## Al4Te2SeS (space group P3m1)
PBE+D3(BJ) results
unit cell volume: 212.7 Å³
number of atoms in the cell: 8

## RuW3 (space group Pm-3m)
PET-OMat-S (machine-learned potential) results
unit cell volume: 62.89 Å³
number of atoms in the cell: 4

## Lu2LiCsSe4 (space group R-3m)
r2SCAN+rVV10 results
unit cell volume (hexagonal axes): 625.2 Å³
number of formula units Z: 3

## AgRbF2 (space group R-3m)
DFT (LDA) results
unit cell volume (hexagonal axes): 263.0 Å³
number of atoms in the cell: 12

## silver sulfide bromide (space group R32)
DFT (LDA) results
unit cell volume (hexagonal axes): 320.6 Å³
number of formula units Z: 3

## AlCuNiIr (space group F-43m)
HISS results
unit cell volume: 195.4 Å³
number of atoms in the cell: 16
volume per atom: 12.21 Å³

## Sn2SeTe (space group Pmmn)
SevenNet-l3i5 (machine-learned potential) results
unit cell volume (8 atoms): 244.8 Å³

## FeLiSe2 (space group I-42d)
DFT-r2SCAN results
remark: not the ground state; doubtful: it relaxed to a cell whose proportions differ from the given one's by over 8%
unit cell volume: 378.0 Å³
number of formula units Z: 4

## cesium tetrachlorocuprate (space group Pnma)
r2SCAN+rVV10, at 300 K with vibrations results
unit cell volume: 919.0 Å³
number of formula units Z: 4
volume per atom: 32.82 Å³

## KNaCrO4 (space group Imma)
r2SCAN+U results
unit cell volume: 400.7 Å³
number of atoms in the cell: 28
volume per atom: 14.31 Å³

## K5CmMo4O16 (space group P2/m)
DFT-r2SCAN results
unit cell volume (26 atoms): 437.1 Å³

## fluorine (space group Cmce)
PET-MAD-S 1.6+D3(BJ) (machine-learned potential) results
remark: doubtful: it relaxed to a cell whose proportions differ from the given one's by over 8%
unit cell volume (8 atoms): 115.9 Å³

## Zn3BeSe2Te2 (space group Pmm2)
SG4 results
unit cell volume (Z = 1): 188.3 Å³

## ZnPbS2 (space group P6_3mc)
rVV10 results
unit cell volume: 198.6 Å³
number of formula units Z: 2
volume per atom: 24.83 Å³

## Sr3SiO4S (space group Pnma)
DFT-r2SCAN results
unit cell volume (36 atoms): 671.0 Å³

## Hf2NbN (space group Cmmm)
HISS results
unit cell volume (8 atoms): 130.5 Å³
volume per atom: 16.31 Å³

## tetragonal SrHfO3 (space group I4/mcm)
revPBE results
unit cell volume (20 atoms): 285.3 Å³

## Sn2AuCu9 (space group P4/mmm)
PET-OMat-S (machine-learned potential) results
unit cell volume: 169.5 Å³
number of atoms in the cell: 12
volume per atom: 14.12 Å³

## CdSrO2 (space group I4_1/amd)
DFT-r2SCAN results
unit cell volume: 240.5 Å³
number of formula units Z: 4

## SnGeO3 (space group P-31m)
rev-vdW-DF2 results
unit cell volume (10 atoms): 135.2 Å³
volume per atom: 13.52 Å³

## Mo5MnY18O36 (space group P-3)
r2SCAN+U results
unit cell volume (60 atoms): 852.6 Å³

## B1 barium selenide
r2SCAN+rVV10 results
unit cell volume: 288.6 Å³
number of atoms in the cell: 8
volume per atom: 36.07 Å³

## In2AgCu3 (space group P1)
DFT-r2SCAN results
unit cell volume: 96.24 Å³
number of atoms in the cell: 6
volume per atom: 16.04 Å³

## Cu2AlTi (space group P4mm)
MACE-MPA-0 (machine-learned potential) results
unit cell volume (Z = 1): 55.80 Å³

## CdTb32Po31 (space group Pm-3m)
r2SCAN+rVV10 results
unit cell volume (64 atoms): 2001 Å³
volume per atom: 31.27 Å³

## V3Zn6Al2Ga (space group C2/m)
PET-OMAD-S (machine-learned potential) results
unit cell volume (24 atoms): 325.4 Å³

## Cu2NiSn (space group Pm)
DFT (LDA) results
unit cell volume: 102.5 Å³
number of formula units Z: 2

## MgSnO2 (space group P4mm)
revPBE+D3 results
unit cell volume: 67.52 Å³
number of atoms in the cell: 4
volume per atom: 16.88 Å³

## Po3Se4S2 (space group P1)
r2SCAN+D3(BJ) results
unit cell volume: 257.8 Å³
number of atoms in the cell: 9

## GaLi5N2Te (space group P4/mmm)
DFT (LDA) results
unit cell volume (9 atoms): 132.9 Å³

## Al2In2SbAs3 (space group P-4m2)
DFT-HSE06 results
unit cell volume: 215.9 Å³
number of formula units Z: 1
volume per atom: 26.99 Å³

## CoCu7 (space group Fm-3m)
HISS results
remark: not the ground state
unit cell volume: 387.1 Å³
number of formula units Z: 4